formula, space group, functional, result
Rb2AgTaSe4, Fddd, r2SCAN+rVV10, average net Bader charge per Rb atom 0.82 e; average net Bader charge per Ag atom 0.21 e; average net Bader charge per Ta atom 1.77 e; average net Bader charge per Se atom -0.91 e
Y4Ni2Ge4Bi, C2/m, r²SCAN, average net Bader charge per Y atom 1.61 e; average net Bader charge per Ni atom -0.52 e; average net Bader charge per Ge atom -1.15 e; average net Bader charge per Bi atom -0.80 e